Simulation summary

With r2SCAN, we obtain for Ni3PdN (space group Pm-3m) a saturation magnetization of 0.42 T and a Fermi-level spin polarization of -67 %.
Calculations on tetragonal V2MnCo (space group P4/mmm, No. 123) with r2SCAN yield a saturation magnetization of 0.47 T and a Fermi-level spin polarization of 50 %.
Calculations on Rb4IO6 (space group R-3c) with r2SCAN yield a saturation magnetization of 0.052 T and a Fermi-level spin polarization of -100 %.
With r²SCAN+rVV10, we obtain for trigonal KNpPuCl6 (space group P-31c, No. 163) a saturation magnetization of 0.40 T.
Calculations on TaCo2Ni (space group P4/mmm) with r2SCAN yield a saturation magnetization of 0.22 T and a Fermi-level spin polarization of -85 %.
With r2SCAN, we obtain for monoclinic TlNp(SO4)2 (space group C2/m, No. 12) a saturation magnetization of 0.24 T.
With r²SCAN+rVV10, we obtain for Cs4AcU3Se8 (space group R-3m) a saturation magnetization of 0.19 T.
With r2SCAN, we obtain for CrPdP (space group P-62m) a saturation magnetization of 0.87 T and a Fermi-level spin polarization of -4 %.
Calculations on monoclinic Y4Co2Zn3 (space group P2/m, No. 10) with r2SCAN yield a saturation magnetization of 0.084 T and a Fermi-level spin polarization of -3 %.
Calculations on cubic lead antimonate with r2SCAN yield a saturation magnetization of 0.013 T and a Fermi-level spin polarization of -89 %.
Calculations on tetragonal AgPt2F11 (space group I4/mcm, No. 140) with r2SCAN yield a saturation magnetization of 0.11 T and a Fermi-level spin polarization of -100 %.
With r2SCAN, we obtain for orthorhombic Ti4MnPt5 (space group Pmmm, No. 47) a saturation magnetization of 0.099 T and a Fermi-level spin polarization of -20 %.
Calculations on tetragonal Eu2MoO4(AsO4) (space group I-4, No. 82) with r2SCAN yield a saturation magnetization of 0.96 T and a Fermi-level spin polarization of 100 %.
Calculations on orthorhombic Rb2Ag2VTe4 (space group C222, No. 21) with r²SCAN+rVV10 yield a saturation magnetization of 0.039 T and a Fermi-level spin polarization of 100 %.
With r2SCAN, we obtain for monoclinic La3SnO3 (space group C2/m, No. 12) a saturation magnetization of 0.028 T and a Fermi-level spin polarization of -44 %.
In the lab, MnSb (P63/mmc) shows a saturation magnetisation of 0.892 T (hexagonal). Calculations on NiAs-type manganese antimonide with r2SCAN yield a saturation magnetization of 1.00 T and a Fermi-level spin polarization of 4 %.